First-principles data

amorphous Hf57Nb23Ti20 oxide was studied in r2SCAN+rVV10 (remark: a learned potential made the glass), where its optical relative permittivity ε_opt equals 4.69 and its relative permittivity εr (static) equals 21.4. VBa₂Se₄ (P2₁/m) was studied in r2SCAN+rVV10, where its root-mean-square displacement of Ba along one axis at 0 K equals 0.043 Å, its root-mean-square displacement of V along one axis at 0 K equals 0.045 Å and its root-mean-square displacement of Se along one axis at 0 K equals 0.049 Å. TaGeNi₁₂Ga₂ (I4/mmm) ((001)-plane biaxial strain: -1.5%) was studied in PBEsol, where its electronic DOS in a window of about ±0.4 eV centered on the Fermi energy equals 0.772 states/eV per atom, its energy relative to the unstrained structure equals 3.889 meV/atom and its mean in-plane stress σ∥ (positive = tensile) equals -3.819 GPa. The (11-1) surface of Be3H2F4 (C2) was studied in r2SCAN+rVV10, where its surface energy γ equals 0.81 J/m². InZn₂Ni (P6₃/mmc) was studied in r²SCAN, where its D_calc equals 8.134 g/cm3, its mean nearest-neighbour distance equals 2.466 Å, its cell length a equals 4.348 Å, its c-axis lattice parameter equals 7.588 Å and its average In-site bond length (3 nearest neighbors) equals 2.510 Å. I4₁/amd LuVO₄(110) on top of R3̄ Y₆WO₁₂(011̄2) was studied in r2SCAN+rVV10, where its interface separation energy equals 2.03 J/m², its shortest distance across the interface equals 2.11 Å and its dipole-induced potential shift at the interface equals 2.82 eV. Within r2SCAN+rVV10, AlRbSe₂ (Fddd) (temp. 300 K) is found to have an a-axis phonon thermal conductivity κph of 2.2 W/m-K, a b-axis lattice thermal conductivity of 0.47 W/m-K and a lattice thermal conductivity along [001] of 0.36 W/m-K. Electrons in Ba2LaZn2TaO8 (P4/mmm) was studied in HSE06 + spin-orbit coupling, where its thermopower S with 1e+18 carriers/cm³ at 300 K equals -456 μV/K, its thermopower S with 1e+19 carriers/cm³ at 300 K equals -258 μV/K and its thermopower S with 1e+20 carriers/cm³ at 300 K equals -74 μV/K. zinc-blende SnC (F-43m) was studied in HSE06, where its calculated energy gap equals 1.58 eV. Ga₃V₄Zr₂N₃ (C2/c) was studied in r²SCAN, where its 4p-projected electron count per Ga site in the occupied bands equals 2.4, its barycentre of the filled part of the Ga 4p band referenced to the Fermi energy equals -3.62 eV, its 2p-projected electron count per N site in the occupied bands equals 4.1 and its barycentre of the filled part of the N 2p band referenced to the Fermi energy equals -5.88 eV. Interstitial H in Ca2MgAs2 (Cmc21) (in the growth that favours it most) was studied in r2SCAN+rVV10 with HSE06 band edges, where its formation energy E_f of the defect with charge +1 for a Fermi level at the top of the valence band equals 0.63 eV and its formation energy E_f of the defect with charge -1 for a Fermi level at the top of the valence band equals 2.31 eV. Within r²SCAN, HfSi2C3 (Pmm2) is found to have a formation energy per atom of -0.16 eV per atom. Ti on BAs(001) was studied in r2SCAN with HSE06 band edges (remark: this method failed a lab check: a barrier's change between two contacts on one III–V crystal; this method failed a lab check: a barrier's change between two nitrides or other such compounds on Si or Ge), where its barrier height ΦBn equals 1.15 eV and its barrier height ΦBp equals 0.607 eV. Nb₃TaLi₄O₁₂ (R3) was studied in r²SCAN, where its G-modulus equals 72 GPa and its modulus of elasticity equals 181 GPa. rocksalt MnSe was studied in r2SCAN and HSE06, where its static dielectric constant equals 24.3. As measured, it has a static permittivity of 22.6 (α, infrared reflectivity dispersion analysis). A configurationally random alloy of Ru₀.₁₃₃Ga₀.₈₆₇Sb (F4̄3m) was studied in r2SCAN+rVV10, where its ⟨dNN(Ga–Sb)⟩ equals 2.65 Å and its ⟨dNN(Ru–Sb)⟩ equals 2.53 Å. SnTaRh₂ (I4/mmm) was studied in r²SCAN, where its mean net atomic charge of Rh from Bader analysis equals -0.81 e, its mean net atomic charge of Ta from Bader analysis equals 1.34 e and its mean net atomic charge of Sn from Bader analysis equals 0.29 e. BaV4Sb12 (Im-3) was studied in r²SCAN, where its bulk modulus equals 64 GPa. Within r²SCAN, CoTa₃B₇ (Cmcm) is found to have an electronic density of states N(EF) with SO coupling of 0.34 per eV per atom and a cohesive energy with SOC of 7.00 eV per atom. Within r²SCAN, Nd2O2Te (I4/mmm) is found to have a lattice vibrational free energy at 50 K of 43 meV/atom, a lattice vibrational free energy at 100 K of 39 meV/atom, a lattice vibrational free energy at 200 K of 21 meV/atom, a lattice vibrational free energy at 298 K of -6 meV/atom, a lattice vibrational free energy at 600 K of -129 meV/atom and a lattice vibrational free energy at 1000 K of -349 meV/atom. AlRh₂Mg (P4/mmm) was studied in r²SCAN, where its elastic constant C11 equals 299 GPa, its elastic constant C12 equals 106 GPa, its elastic constant C13 equals 101 GPa, its elastic constant C33 equals 258 GPa, its elastic constant C44 equals 100 GPa and its elastic constant C66 equals 96.5 GPa. Within r²SCAN, CoMnAs₂ (P3̄m1) is found to have a 3d-projected electron count per Mn site in the occupied bands of 5.5, a barycentre of the filled part of the Mn 3d band referenced to the Fermi energy of -3.28 eV, a 3d-projected electron count per Co site in the occupied bands of 7.9, a barycentre of the filled part of the Co 3d band referenced to the Fermi energy of -2.07 eV, a 4s-projected electron count per As site in the occupied bands of 1.7 and a barycentre of the filled part of the As 4s band referenced to the Fermi energy of -11.57 eV. Within r2SCAN+rVV10, Fm3̄m SnF₃(111) on top of 4H SiC(0001)A is found to have an interface separation energy of 3.57 J/m², a shortest distance across the interface of 1.59 Å and a dipole-induced potential shift at the interface of 2.92 eV. Within r2SCAN+U, BaMnP₂O₈ (P3̄) is found to have an electron effective mass m* of 26.00 m₀.